DFT results

CdSiO3 (C2/m) | r2SCAN | volume of the unit cell 214.5 Å³ | number of atoms in the cell 20 | volume per atom 10.73 Å³
half-Heusler MnAuSb | r2SCAN (remark: not the ground state) | volume of the unit cell (12 atoms) 264.9 Å³ | volume per atom 22.08 Å³
Co4Cu3Al7 (P3m1) | PBE | volume of the unit cell (14 atoms) 184.9 Å³
SnCSi6 (R3m) | PET-OMat-S (machine-learned potential) | volume of the unit cell (hexagonal axes) 456.1 Å³ | number of formula units Z 3
Mg3Cu3P4 (P-43m) | PBEsol | volume of the unit cell 173.8 Å³ | number of atoms in the cell 10
In2Ge2Te (R-3m) | r²SCAN+rVV10 | volume of the unit cell (hexagonal axes) 918.9 Å³ | number of formula units Z 6
TiMo2C2 (P-3m1) | PBEsol | volume of the unit cell (Z = 1) 56.05 Å³ | volume per atom 11.21 Å³
Al2CO (I-42d) | PBEsol | volume of the unit cell (Z = 4) 179.6 Å³